Sr3Zn4 (Immm) was studied in DFT-HSE06, where its minimum optical phonon frequency ω_min at the Γ point (imaginary modes negative) equals 55.98 cm^-1.
ZrHf2GeO8 (C222) was studied in DFT-r2SCAN, where its minimum optical phonon frequency ω_min at the Γ point (imaginary modes negative) equals 108.8 cm^-1, its average ε∞ equals 3.985 and its directionally averaged long-wavelength refractive index equals 1.996.